Crystal; Space group; Theory; Result
Ba3BiSn2O9; #164; r2SCAN; "free-carrier plasma frequency 2.21 eV; root-mean-square Fermi velocity 5.88 ×10⁵ m/s; electrical resistivity times electron MFP 59.3 ×10⁻¹⁶ Ω m²; minimum plasma frequency 1.25 eV; Drude plasma energy (maximum over directions) 2.56 eV; product of resistivity and electron mean free path along the most favourable axis 44.1 ×10⁻¹⁶ Ω m²"
V2Ir5Pt; Amm2; r2SCAN; "free-carrier plasma frequency 4.18 eV; root-mean-square Fermi velocity 4.22 ×10⁵ m/s; electrical resistivity times electron MFP 13.5 ×10⁻¹⁶ Ω m²; minimum plasma frequency 4.09 eV; Drude plasma energy (maximum over directions) 4.36 eV; product of resistivity and electron mean free path along the most favourable axis 12.2 ×10⁻¹⁶ Ω m²"
TaMoSe2S2; #187; r2SCAN+rVV10; "free-carrier plasma frequency 1.89 eV; root-mean-square Fermi velocity 2.74 ×10⁵ m/s; electrical resistivity times electron MFP 40.8 ×10⁻¹⁶ Ω m²; minimum plasma frequency 0.92 eV; Drude plasma energy (maximum over directions) 2.23 eV; product of resistivity and electron mean free path along the most favourable axis 29.4 ×10⁻¹⁶ Ω m²"
BaNiBiAs; P4/nmm; r2SCAN+rVV10; "free-carrier plasma frequency 4.62 eV; root-mean-square Fermi velocity 5.22 ×10⁵ m/s; electrical resistivity times electron MFP 14.5 ×10⁻¹⁶ Ω m²; minimum plasma frequency 1.11 eV; Drude plasma energy (maximum over directions) 5.61 eV; product of resistivity and electron mean free path along the most favourable axis 10.1 ×10⁻¹⁶ Ω m²"
MgCo3Ru3P4; #187; r2SCAN; "free-carrier plasma frequency 2.29 eV; root-mean-square Fermi velocity 2.00 ×10⁵ m/s; electrical resistivity times electron MFP 21.0 ×10⁻¹⁶ Ω m²; minimum plasma frequency 2.23 eV; Drude plasma energy (maximum over directions) 2.32 eV; product of resistivity and electron mean free path along the most favourable axis 20.6 ×10⁻¹⁶ Ω m²"
RbPu3I8; #166; r2SCAN+rVV10; "free-carrier plasma frequency 0.33 eV; root-mean-square Fermi velocity 0.35 ×10⁵ m/s; electrical resistivity times electron MFP 173 ×10⁻¹⁶ Ω m²; minimum plasma frequency 0.11 eV; Drude plasma energy (maximum over directions) 0.40 eV; product of resistivity and electron mean free path along the most favourable axis 122 ×10⁻¹⁶ Ω m²"
ScTaFe2; #225; r2SCAN; "free-carrier plasma frequency 3.47 eV; root-mean-square Fermi velocity 4.26 ×10⁵ m/s; electrical resistivity times electron MFP 18.7 ×10⁻¹⁶ Ω m²"
Mn3Rh4Sn; #139; r2SCAN; "free-carrier plasma frequency 4.09 eV; root-mean-square Fermi velocity 4.52 ×10⁵ m/s; electrical resistivity times electron MFP 15.8 ×10⁻¹⁶ Ω m²; minimum plasma frequency 3.97 eV; Drude plasma energy (maximum over directions) 4.15 eV; product of resistivity and electron mean free path along the most favourable axis 15.7 ×10⁻¹⁶ Ω m²"
PbCr5S8; #12; r2SCAN; "free-carrier plasma frequency 1.61 eV; root-mean-square Fermi velocity 2.72 ×10⁵ m/s; electrical resistivity times electron MFP 89.2 ×10⁻¹⁶ Ω m²; minimum plasma frequency 0.36 eV; Drude plasma energy (maximum over directions) 2.70 eV; product of resistivity and electron mean free path along the most favourable axis 41.5 ×10⁻¹⁶ Ω m²"
CaPtIn5; #123; r2SCAN; "free-carrier plasma frequency 5.59 eV; root-mean-square Fermi velocity 9.52 ×10⁵ m/s; electrical resistivity times electron MFP 15.8 ×10⁻¹⁶ Ω m²; minimum plasma frequency 5.17 eV; Drude plasma energy (maximum over directions) 5.78 eV; product of resistivity and electron mean free path along the most favourable axis 14.9 ×10⁻¹⁶ Ω m²"
Lu2Ni2In; #127; r2SCAN; "free-carrier plasma frequency 3.88 eV; root-mean-square Fermi velocity 4.41 ×10⁵ m/s; electrical resistivity times electron MFP 15.8 ×10⁻¹⁶ Ω m²; minimum plasma frequency 3.51 eV; Drude plasma energy (maximum over directions) 4.52 eV; product of resistivity and electron mean free path along the most favourable axis 12.7 ×10⁻¹⁶ Ω m²"
Ag2Hg2I3; C2/m; r2SCAN+rVV10; "free-carrier plasma frequency 2.26 eV; root-mean-square Fermi velocity 7.62 ×10⁵ m/s; electrical resistivity times electron MFP 75.7 ×10⁻¹⁶ Ω m²; minimum plasma frequency 0.74 eV; Drude plasma energy (maximum over directions) 3.04 eV; product of resistivity and electron mean free path along the most favourable axis 44.3 ×10⁻¹⁶ Ω m²"
YCo3Si2; #191; r2SCAN; "free-carrier plasma frequency 4.23 eV; root-mean-square Fermi velocity 5.08 ×10⁵ m/s; electrical resistivity times electron MFP 14.9 ×10⁻¹⁶ Ω m²; minimum plasma frequency 2.61 eV; Drude plasma energy (maximum over directions) 6.34 eV; product of resistivity and electron mean free path along the most favourable axis 7.24 ×10⁻¹⁶ Ω m²"
Ni4Rh4Zn; #139; r2SCAN; "free-carrier plasma frequency 4.74 eV; root-mean-square Fermi velocity 3.87 ×10⁵ m/s; electrical resistivity times electron MFP 11.1 ×10⁻¹⁶ Ω m²; minimum plasma frequency 4.71 eV; Drude plasma energy (maximum over directions) 4.75 eV; product of resistivity and electron mean free path along the most favourable axis 10.8 ×10⁻¹⁶ Ω m²"
WFeB4; #187; r2SCAN; "free-carrier plasma frequency 2.17 eV; root-mean-square Fermi velocity 2.63 ×10⁵ m/s; electrical resistivity times electron MFP 32.1 ×10⁻¹⁶ Ω m²; minimum plasma frequency 1.58 eV; Drude plasma energy (maximum over directions) 2.41 eV; product of resistivity and electron mean free path along the most favourable axis 26.4 ×10⁻¹⁶ Ω m²"
Sr2Au4In3; #64; r2SCAN; "free-carrier plasma frequency 3.79 eV; root-mean-square Fermi velocity 6.01 ×10⁵ m/s; electrical resistivity times electron MFP 21.9 ×10⁻¹⁶ Ω m²; minimum plasma frequency 3.58 eV; Drude plasma energy (maximum over directions) 4.08 eV; product of resistivity and electron mean free path along the most favourable axis 19.0 ×10⁻¹⁶ Ω m²"